Calculated properties

At the DFT (r2SCAN) level, intermetallic Y2Pd4ZnAl3 in P-4m2, no. 115 (remark: metallic, and in good metals electrons carry most of the heat) shows a K/μ of 8.66, a vl of 4.14 km/s, a shear sound velocity of 1.31 km/s, an average elastic wave velocity vm of 1.49 km/s, a θD of 168 K and a minimum lattice thermal conductivity of 0.54 W/m-K.

At the DFT (r2SCAN) level, La2Pd6AuB in C2/m (remark: metallic, and in good metals electrons carry most of the heat) shows a K/μ of 3.80, a vl of 3.79 km/s, a shear sound velocity of 1.67 km/s, an average elastic wave velocity vm of 1.89 km/s, a θD of 210 K and a minimum lattice thermal conductivity of 0.56 W/m-K.

According to DFT (r2SCAN), intermetallic Ba3Zn4Al2 in C2/m, no. 12 (remark: metallic, and in good metals electrons carry most of the heat) has a K/μ of 2.06, a vl of 3.45 km/s, a shear sound velocity of 1.87 km/s, an average elastic wave velocity vm of 2.09 km/s, a θD of 205 K and a minimum lattice thermal conductivity of 0.43 W/m-K.

According to DFT (r2SCAN), Cu2O(SeO4) in C2/m has a K/μ of 4.43, a vl of 4.62 km/s, a shear sound velocity of 1.93 km/s, an average elastic wave velocity vm of 2.18 km/s, a θD of 279 K and a minimum lattice thermal conductivity of 0.87 W/m-K.

At the DFT (r2SCAN) level, intermetallic Gd2Au2Sn in P4/mbm, no. 127 (remark: metallic, and in good metals electrons carry most of the heat) shows a K/μ of 2.55, a vl of 3.41 km/s, a shear sound velocity of 1.73 km/s, an average elastic wave velocity vm of 1.94 km/s, a θD of 200 K and a minimum lattice thermal conductivity of 0.46 W/m-K.

At the DFT (r2SCAN) level, intermetallic Hf2Pd9Ag in P4/mmm, no. 123 (remark: metallic, and in good metals electrons carry most of the heat) shows a K/μ of 2.62, a vl of 4.59 km/s, a shear sound velocity of 2.31 km/s, an average elastic wave velocity vm of 2.59 km/s, a θD of 308 K and a minimum lattice thermal conductivity of 0.82 W/m-K.

At the DFT (r2SCAN) level, intermetallic TiNi5Al4 in P4/mmm, no. 123 (remark: metallic, and in good metals electrons carry most of the heat) shows a K/μ of 2.74, a vl of 6.48 km/s, a shear sound velocity of 3.21 km/s, an average elastic wave velocity vm of 3.60 km/s, a θD of 468 K and a minimum lattice thermal conductivity of 1.4 W/m-K.

According to DFT (r2SCAN), half-Heusler NbRhSn has a K/μ of 2.41, a vl of 5.45 km/s, a shear sound velocity of 2.82 km/s, an average elastic wave velocity vm of 3.15 km/s, a θD of 349 K and a minimum lattice thermal conductivity of 0.85 W/m-K.

According to DFT (r2SCAN), Sr2RuGa6 in P-3m1 (remark: metallic, and in good metals electrons carry most of the heat) has a K/μ of 2.17, a vl of 3.85 km/s, a shear sound velocity of 2.06 km/s, an average elastic wave velocity vm of 2.30 km/s, a θD of 251 K and a minimum lattice thermal conductivity of 0.59 W/m-K.

According to DFT (r2SCAN), intermetallic Nd3Mn4Sn4 in Immm, no. 71 (remark: metallic, and in good metals electrons carry most of the heat) has a K/μ of 1.53, a vl of 4.28 km/s, a shear sound velocity of 2.53 km/s, an average elastic wave velocity vm of 2.80 km/s, a θD of 290 K and a minimum lattice thermal conductivity of 0.63 W/m-K.

At the DFT (r2SCAN) level, silver bismuth niobium oxide (AgBi5Nb4O18) in Cm, no. 8 shows a K/μ of 1.36, a vl of 4.12 km/s, a shear sound velocity of 2.51 km/s, an average elastic wave velocity vm of 2.77 km/s, a θD of 345 K and a minimum lattice thermal conductivity of 0.89 W/m-K.

According to DFT (r2SCAN), intermetallic LaCuGa2 in Cmmm, no. 65 (remark: metallic, and in good metals electrons carry most of the heat) has a K/μ of 1.77, a vl of 4.57 km/s, a shear sound velocity of 2.59 km/s, an average elastic wave velocity vm of 2.88 km/s, a θD of 314 K and a minimum lattice thermal conductivity of 0.73 W/m-K.